Calculations on Pd2Ag8Au (C2/m) with r2SCAN meta-GGA yield a unit cell volume (22 atoms) of 369.6 Å³.
With rVV10, we obtain for BiSb3P4O4 (P1) a conventional cell volume (12 atoms) of 270.8 Å³.
With r²SCAN+D3(BJ), we obtain for Zr6AlGa2N3 (C2/m) a unit cell volume (24 atoms) of 383.0 Å³.
With vdW-DF2, we obtain for Zr3PtS3Se5 (P3m1) a unit cell volume (12 atoms) of 313.8 Å³.
Calculations on Cs2AgSbTe4 (I-42m) with r²SCAN+rVV10 yield a unit-cell volume of 613.1 Å³, a number of formula units Z of 2 and a volume per atom of 38.32 Å³.
Calculations on Ir2O3F (P321) with r2SCAN meta-GGA yield a unit cell volume (18 atoms) of 197.1 Å³ and a volume per atom of 10.95 Å³.
Calculations on PbSnSe3 (Amm2) with r2SCAN meta-GGA yield a unit cell volume (10 atoms) of 331.6 Å³.
With DFT (PBEsol), we obtain for Cs2SeI4 (I4/mmm) a unit cell volume of 694.0 Å³ and a number of formula units Z of 2.
With DFT (PBEsol), we obtain for HfWTiC (P-6m2) a conventional cell volume of 118.4 Å³ and a number of formula units Z of 2.
Calculations on KLiSe (P-6m2) with WC yield a volume of the conventional unit cell of 76.98 Å³ and a number of formula units Z of 1.
Calculations on SrZrCl6 (R-3) with r²SCAN+rVV10 yield a conventional cell volume (hexagonal axes, 24 atoms) of 671.5 Å³ and a volume per atom of 27.98 Å³.
Calculations on Sn6SiO8 (P63mc) with HSE06 hybrid DFT yield a unit cell volume of 553.8 Å³, a number of atoms in the cell of 30 and a volume per atom of 18.46 Å³.